Calculated properties

Ti-Ru-Ga compound Ti2Ru3Ga (P4/mmm)
functional: DFT (r2SCAN)
unit-cell volume: 84.54 Å³
number of atoms in the cell: 6
volume per atom: 14.09 Å³

BaSr2Pb3SeS5 (Cm)
functional: DFT (PBEsol)
unit-cell volume: 663.4 Å³
number of formula units Z: 2

Pb3GeSe4 (P4/mmm)
functional: DFT (r2SCAN)
unit-cell volume: 223.1 Å³
number of atoms in the cell: 8
volume per atom: 27.88 Å³

calcium nitride (CaN9) (I422)
functional: DFT (r2SCAN)
unit-cell volume: 3096 Å³
number of formula units Z: 16

lithium gold oxide (Li3AuO) (Pm-3m)
functional: MACE-MPA-0 (machine-learned potential)
unit-cell volume: 64.01 Å³
number of formula units Z: 1

Au-Zn compound Au3Zn (R-3m)
functional: DFT (r2SCAN)
unit-cell volume (hexagonal axes): 201.1 Å³
number of atoms in the cell: 12

calcium manganese fluoride (CaMnF6) (R-3)
functional: HISS
unit-cell volume (hexagonal axes): 377.1 Å³
number of formula units Z: 3

Zr2OF5 (I4/mmm)
functional: DFT (r2SCAN)
unit-cell volume: 287.8 Å³
number of atoms in the cell: 16

Zr2Ni2Sn (Cmmm)
functional: r2SCAN+SOC
unit-cell volume (10 atoms): 175.5 Å³
volume per atom: 17.55 Å³

InGa5N3Sb3 (Cm)
functional: PET-OMat-S (machine-learned potential)
unit-cell volume: 509.1 Å³
number of atoms in the cell: 24

Y-Mg-Ir compound YMg3Ir (P21/m)
functional: DFT (r2SCAN)
unit-cell volume (Z = 2): 219.2 Å³
volume per atom: 21.92 Å³

VBGe2 (R3m)
functional: DFT (PBEsol)
unit-cell volume (hexagonal axes, Z = 3): 164.3 Å³

yttrium manganese iron silicide (Y4MnFe3Si4) (P-4m2)
functional: DFT (PBE)
unit-cell volume (Z = 1): 215.4 Å³

lanthanum iridium indium arsenide (La2Ir4InAs3) (P-4m2)
functional: DFT (r2SCAN)
unit-cell volume: 193.1 Å³
number of atoms in the cell: 10

Ta-W-Ru compound TaW2Ru (C2/m)
functional: r2SCAN+rVV10+SOC
unit-cell volume (Z = 2): 125.3 Å³

MgTiRh4Zn2 (P4/mmm)
functional: DFT (r2SCAN)
unit-cell volume (8 atoms): 110.9 Å³

MgPb4Se4S (Immm)
functional: DFT (r2SCAN)
unit-cell volume: 546.6 Å³
number of formula units Z: 2
volume per atom: 27.33 Å³

ScGeB (I41md)
functional: DFT (r2SCAN)
unit-cell volume: 164.3 Å³
number of formula units Z: 4
volume per atom: 13.69 Å³

AlB2-type YB2
functional: DFT (PBE)
unit-cell volume (3 atoms): 36.15 Å³

zinc indium sulfide (ZnIn5S8) (F-43m)
functional: DFT (PBEsol)
unit-cell volume (Z = 4): 1252 Å³
volume per atom: 22.35 Å³

Pb3Cd2S2Te3 (Cm)
functional: DFT (PBEsol)
unit-cell volume: 553.5 Å³
number of formula units Z: 2
volume per atom: 27.68 Å³

Zr3GeO8 (C2/m)
functional: PET-MAD-S 1.6 (machine-learned potential)
unit-cell volume (Z = 2): 285.6 Å³

In4AlAs4Sb (R3m)
functional: DFT (r2SCAN)
unit-cell volume (hexagonal axes, 30 atoms): 857.8 Å³

BaSrHfNbO6 (F-43m)
functional: DFT (r2SCAN)
unit-cell volume (Z = 4): 554.7 Å³

Pb3SF4 (P2/m)
functional: DFT (PBEsol)
unit-cell volume (Z = 1): 153.4 Å³

Ti-Mo compound TiMo3 (P2/m)
functional: DFT (LDA)
unit-cell volume (4 atoms): 59.86 Å³

Dy-Co-Sn compound Dy3Co4Sn4 (Immm)
functional: DFT (PBE)
unit-cell volume: 441.5 Å³
number of atoms in the cell: 22
volume per atom: 20.07 Å³

CdZnSeTe (Ima2)
functional: Stillinger-Weber (force field)
unit-cell volume: 897.3 Å³
number of formula units Z: 8

In2TaNbO8 (P2)
functional: MACE-MPA-0 (machine-learned potential)
unit-cell volume: 151.1 Å³
number of atoms in the cell: 12
volume per atom: 12.59 Å³

Zn-Pt-In-Al compound Zn4Pt2InAl (P-6m2)
functional: DFT (r2SCAN)
unit-cell volume: 132.1 Å³
number of formula units Z: 1

Sr-Zn-In compound Sr3Zn3In (C2/m)
functional: DFT (r2SCAN)
unit-cell volume (28 atoms): 822.9 Å³

Ni3Zn2Pt (C2/m)
functional: DFT (PBE)
unit-cell volume: 151.1 Å³
number of atoms in the cell: 12
volume per atom: 12.59 Å³